First-principles data

Crystal; Space group; Theory; Result
Co7Fe; Pmmm; DFT-r2SCAN; μ_Fe 2.90 μB
InAsTe3; R3m; HSEsol; average volume per atom 28.9 A^3/atom
ZnSe/MgSTe (Te fraction 0.0625) heterojunction on a (001) ZnSe substrate; -; HSE06 with spin–orbit coupling; "conduction band step from ZnSe to MgS0.9375Te0.0625 0.495 eV; valence band step from MgS0.9375Te0.0625 to ZnSe 0.811 eV; calculated bandgap of ZnSe 2.32 eV; calculated bandgap of MgS0.9375Te0.0625 3.63 eV"
SnPb2SiAs4; I-4; HISS; calculated energy gap 0.36 eV